First-principles data

r2SCAN gives Th₂NiSi₄Te₂ (space group I4/mmm) a net moment of 0.00 μB/formula unit.
r2SCAN+rVV10 predicts that Rb₄LiPa₃S₈ (space group R3̄m) has a magnetic moment of 4.0 μB per formula unit.